Computed values

1. Sr2Zn5In (space group Cmcm): r²SCAN energy above the convex hull 56 meV/atom, E_coh 1.95 eV/atom, DOS at E_F 0.54 per eV per atom, unenhanced Sommerfeld coefficient γ 10.16 mJ/(mol K²), theoretical density 5.66 g/cm3
2. Mg2Sc (space group Cmcm): r²SCAN energy above the convex hull 15 meV/atom, E_coh 2.50 eV/atom, DOS at E_F 0.82 per eV per atom, unenhanced Sommerfeld coefficient γ 5.82 mJ/(mol K²), theoretical density 2.23 g/cm3
3. InMg3Rh (space group C2/m): r²SCAN energy above the convex hull 89 meV/atom, E_coh 2.88 eV/atom, DOS at E_F 0.41 per eV per atom, unenhanced Sommerfeld coefficient γ 4.90 mJ/(mol K²), theoretical density 4.76 g/cm3
4. In4Sc3Y (space group Pmma): r²SCAN energy above the convex hull 33 meV/atom, E_coh 3.76 eV/atom, DOS at E_F 0.41 per eV per atom, unenhanced Sommerfeld coefficient γ 7.68 mJ/(mol K²), theoretical density 6.08 g/cm3
5. Au2Mg6Pd (space group P-3m1): r²SCAN energy above the convex hull 62 meV/atom, E_coh 2.82 eV/atom, DOS at E_F 0.30 per eV per atom, unenhanced Sommerfeld coefficient γ 6.30 mJ/(mol K²), theoretical density 6.55 g/cm3, heat of formation with spin-orbit effects included -0.469 eV/atom
6. Ag5InSr6 (space group Immm): r²SCAN energy above the convex hull 58 meV/atom, E_coh 2.57 eV/atom, DOS at E_F 0.74 per eV per atom, unenhanced Sommerfeld coefficient γ 20.9 mJ/(mol K²), theoretical density 5.38 g/cm3
7. Y3CoIn3Si2 (space group P-62m): r²SCAN energy above the convex hull 106 meV/atom, E_coh 4.34 eV/atom, DOS at E_F 0.22 per eV per atom, unenhanced Sommerfeld coefficient γ 4.68 mJ/(mol K²), theoretical density 6.35 g/cm3
8. Ba3Zn (space group Cmcm): r²SCAN+rVV10 energy above the convex hull 39 meV/atom, E_coh 2.16 eV/atom, DOS at E_F 0.77 per eV per atom, unenhanced Sommerfeld coefficient γ 7.28 mJ/(mol K²), theoretical density 4.12 g/cm3
9. AlB8Nb2Zr (space group P6/mmm): r²SCAN energy above the convex hull 39 meV/atom, E_coh 6.62 eV/atom, DOS at E_F 0.22 per eV per atom, unenhanced Sommerfeld coefficient γ 6.2 mJ/(mol K²), theoretical density 5.79 g/cm3
10. AuSc6Zn5 (space group Cmmm): r²SCAN energy above the convex hull 0.0 meV/atom, E_coh 3.40 eV/atom, DOS at E_F 0.67 per eV per atom, unenhanced Sommerfeld coefficient γ 19.0 mJ/(mol K²), theoretical density 5.90 g/cm3, heat of formation with spin-orbit effects included -0.498 eV/atom
11. GeTi (space group Cmcm): r²SCAN energy above the convex hull 39 meV/atom, E_coh 4.91 eV/atom, DOS at E_F 0.45 per eV per atom, unenhanced Sommerfeld coefficient γ 2.14 mJ/(mol K²), theoretical density 6.26 g/cm3; vs lab value: GeTi (orthorhombic, Pmm2): density 5.86 g/cm³
12. AlB2Mg2Rh5 (space group P4/mbm): r²SCAN energy above the convex hull 0.0 meV/atom, E_coh 5.42 eV/atom, DOS at E_F 0.25 per eV per atom, unenhanced Sommerfeld coefficient γ 5.9 mJ/(mol K²), theoretical density 8.04 g/cm3